Crystal & Space group & System & Theory & Energy of cleavage [J m-2] \\
\hline
monoclinic Ag1 C1 N1 O1 & P2$_1$/m & 2D slab, 3 layers & r²SCAN+D3(BJ) & 0.71 \\